DFT results

We ran r²SCAN+U on rhombohedral manganese(II) niobate (space group R3) and found that its minimum of the donor d character at the valence band edge and the acceptor d character at the conduction band edge is 47 %.